DFT results

Crystal, Symmetry, Theory, Remark, Cell volume V [Å³], Number of atoms in the cell
C20H28S4, No. 2, r2SCAN+D3(BJ), doubtful: the cell isn't fully relaxed, 481.7, 52